Calculated properties

r2SCAN with HSE06 band edges predicts that antifluorite magnesium germanide in Fm-3m has a p-type limit of EF − EV of -0.58 eV and an n-type pinning energy below the conduction band minimum of -0.65 eV. r2SCAN with HSE06 band edges predicts that olivine-type Mg2GeS4 has a p-type limit of EF − EV of 0.38 eV and an n-type pinning energy below the conduction band minimum of 0.64 eV. r2SCAN with HSE06 band edges predicts that hexagonal magnesium boron nitride has a p-type limit of EF − EV of 0.42 eV and an n-type pinning energy below the conduction band minimum of -1.02 eV. r2SCAN with HSE06 band edges gives monoclinic SrGaTaO5 in C2/c a p-type limit of EF − EV of 1.75 eV and an n-type pinning energy below the conduction band minimum of 0.81 eV. r2SCAN with HSE06 band edges predicts that tetragonal lithium metaborate (LiBO2) in I-42d (remark: only lower bounds) has a p-type limit of EF − EV of 1.29 eV and an n-type pinning energy below the conduction band minimum of 3.71 eV. r2SCAN+rVV10 with HSE06 band edges gives rhombohedral ordered SrSe0.75S0.25 in R-3m a p-type limit of EF − EV of -0.48 eV and an n-type pinning energy below the conduction band minimum of -1.38 eV. r2SCAN with HSE06 band edges gives triclinic Rb2Li2SiO4 in P-1 (remark: only lower bounds) a p-type limit of EF − EV of 0.79 eV and an n-type pinning energy below the conduction band minimum of 1.25 eV. r2SCAN with HSE06 band edges gives spurrite (Ca5Si2O8(CO3)) (remark: only lower bounds) a p-type limit of EF − EV of 1.21 eV.